Computed values

Formula, Symmetry, System, Method, Result
KSn2Cl5, I4/mcm, "(101) surface, ending in half a plane of Cl over Cl and Sn", r²SCAN+rVV10, isotropic surface stress f (tensile positive) 0.1 N/m
PtPdCo2Ni2, Imm2, -, r2SCAN, magnetization M 0.99 Bohr magnetons per atom